DFT results

| crystal | space group | method | result |
|---|---|---|---|
| W-Ta-Pd compound WTaPd₄ | P4/mmm | PET-OMat-S (machine-learned potential) | unit cell volume (Z = 1) 94.33 Å³ |
| scheelite-type YAsO4 | I41/a | r2SCAN meta-GGA | unit cell volume 279.8 Å³; number of formula units Z 4 |